Calculated properties

When CdHgZn2S4 (R3m, #160) is calculated with DFT (LDA), the volume of the conventional unit cell (hexagonal axes) is 516.0 Å³, the number of formula units Z is 3 and the volume per atom is 21.50 Å³.

When Ca2PbI6 (P-3m1, #164) is calculated with r²SCAN+rVV10, the volume of the conventional unit cell is 368.4 Å³, the number of atoms in the cell is 9 and the volume per atom is 40.93 Å³.

We ran revPBE+D3(BJ) on Ga2TeSe (R3m) and found that its volume of the conventional unit cell (hexagonal axes, 12 atoms) is 316.8 Å³.

We ran r²SCAN+U+rVV10 on MnHfCl6 (R-3) and found that its volume of the conventional unit cell (hexagonal axes) is 568.1 Å³ and its number of formula units Z is 3.